Computed values

We ran r²SCAN on PdVAsO (P4/nmm, no. 129) and found that its E_hull is 412 meV per atom, its cohesion energy is 4.58 eV/atom, its electronic density of states at the Fermi level N(E_F) is 0.67 per eV per atom, its γ_bare is 6.32 mJ/(mol K²) and its density is 6.87 g/cm3.
We ran r²SCAN on Rh4Nd3Ge13 (Pm-3n, no. 223) and found that its E_hull is 96 meV per atom, its electronic density of states at the Fermi level N(E_F) is 0.28 per eV per atom, its γ_bare is 13.4 mJ/(mol K²) and its density is 7.96 g/cm3.
When Mg3Zn8Sn (P3m1) is calculated with r²SCAN, the E_hull is 56 meV per atom, the cohesion energy is 1.75 eV/atom, the electronic density of states at the Fermi level N(E_F) is 0.24 per eV per atom, the γ_bare is 6.8 mJ/(mol K²), the density is 5.93 g/cm3 and the DFT+SOC formation energy is -0.070 eV/atom.
We ran r²SCAN on Al6LaCa2 (P6/mmm, no. 191) and found that its E_hull is 78 meV per atom, its cohesion energy is 3.64 eV/atom, its electronic density of states at the Fermi level N(E_F) is 0.46 per eV per atom, its γ_bare is 9.72 mJ/(mol K²) and its density is 2.99 g/cm3.
We ran r²SCAN on Ga6PuPa (P-6m2, no. 187) and found that its E_hull is 0.0 meV per atom, its cohesion energy is 3.77 eV/atom, its electronic density of states at the Fermi level N(E_F) is 0.56 per eV per atom, its γ_bare is 10.56 mJ/(mol K²), its density is 9.61 g/cm3 and its DFT+SOC formation energy is -0.439 eV/atom.
When Ag6HfSc (Pmm2, no. 25) is calculated with r²SCAN, the E_hull is 49 meV per atom, the cohesion energy is 3.55 eV/atom, the electronic density of states at the Fermi level N(E_F) is 0.45 per eV per atom, the γ_bare is 8.56 mJ/(mol K²), the density is 10.04 g/cm3 and the DFT+SOC formation energy is -0.097 eV/atom.
When ordered Ba2.5Sr0.5Zn2 (P4/mmm, no. 123) is calculated with r²SCAN, the E_hull is 36 meV per atom, the cohesion energy is 1.92 eV/atom, the electronic density of states at the Fermi level N(E_F) is 0.79 per eV per atom, the γ_bare is 9.30 mJ/(mol K²) and the density is 4.41 g/cm3.
When SnZrSc (P4/nmm, no. 129) is calculated with r²SCAN, the E_hull is 1 meV per atom, the cohesion energy is 4.95 eV/atom, the electronic density of states at the Fermi level N(E_F) is 0.54 per eV per atom, the γ_bare is 3.81 mJ/(mol K²), the density is 5.93 g/cm3 and the DFT+SOC formation energy is -0.627 eV/atom.
We ran r2SCAN+rVV10 on U2CrBa3S9 (P-3m1, no. 164) and found that its E_hull is 32 meV per atom, its cohesion energy is 5.27 eV/atom, its electronic density of states at the Fermi level N(E_F) is 0.14 per eV per atom, its γ_bare is 5.1 mJ/(mol K²), its density is 5.35 g/cm3 and its DFT+SOC formation energy is -1.939 eV/atom.
We ran r2SCAN+rVV10 on Bi2Sn3PdSr3 (P-62m, no. 189) and found that its E_hull is 63 meV per atom, its cohesion energy is 3.60 eV/atom, its electronic density of states at the Fermi level N(E_F) is 0.43 per eV per atom, its γ_bare is 9.18 mJ/(mol K²), its density is 7.10 g/cm3 and its DFT+SOC formation energy is -0.734 eV/atom.
When InCu2Pd9 (P4/mmm, no. 123) is calculated with r²SCAN, the E_hull is 22 meV per atom, the cohesion energy is 4.12 eV/atom, the electronic density of states at the Fermi level N(E_F) is 0.89 per eV per atom, the γ_bare is 25.1 mJ/(mol K²) and the density is 11.26 g/cm3.
We ran r²SCAN on Y2PdAu3Ge4 (P-4m2) and found that its E_hull is 80 meV per atom, its cohesion energy is 4.38 eV/atom, its electronic density of states at the Fermi level N(E_F) is 0.35 per eV per atom, its γ_bare is 8.3 mJ/(mol K²), its density is 9.90 g/cm3 and its DFT+SOC formation energy is -0.590 eV/atom.